Within r²SCAN+rVV10, a film of tetragonal InGaAs₂(001) [zincblende (100)] on chalcopyrite CuAlTe₂(001), coincidence cell 4 is found to have a shortest cross-interface distance d_min of 2.36 angstrom. a film of cubic NiAl(110) on cubic PbTe(110) was studied in r²SCAN+rVV10, where its shortest film–substrate distance equals 2.66 angstrom. Pm-3m Ti3AlC(100) on P4/nmm BaHCl(001) was studied in r²SCAN+rVV10, where its shortest film–substrate distance equals 2.51 angstrom and its interface dipole Δ equals 0.22 eV. Within r²SCAN+rVV10, Ia-3 In2O3(100) on I4/mmm Ba4Sb2O(001) is found to have a shortest film–substrate distance of 2.11 angstrom. a film of hexagonal TiB₂(101̄2) on tetragonal SnO₂(100) was studied in r²SCAN+rVV10, where its shortest film–substrate distance equals 1.38 angstrom and its interface dipole Δ equals -2.57 eV. Within r²SCAN+rVV10, a film of monoclinic CuAl(001) on cubic PbS(100) is found to have a shortest film–substrate distance of 2.28 angstrom. Within r²SCAN+rVV10, Fm-3m ScSe(100) on Pnma Sb2S3(100) is found to have a shortest film–substrate distance of 2.48 angstrom and an interface dipole Δ of -0.808 eV. Within r²SCAN+rVV10, I41/amd YSi2(001) on Fddd Sc2Se3(001) is found to have a shortest film–substrate distance of 2.56 angstrom and an interface dipole Δ of 0.0167 eV.